{"compound": "Ga2ZnCuY", "space_group": "I-4m2, #119", "method": "r²SCAN", "unscreened plasma energy of free electrons [eV]": 6.17, "least unscreened plasma energy over polarisations [eV]": 5.74, "lowest plasmon [eV]": 14.00, "plasmonic quality −ε1/ε2 at 633 nm": 0.07, "sunlight absorbed by an opaque piece [%]": 40, "daylight through a 10 nm film [%]": 33}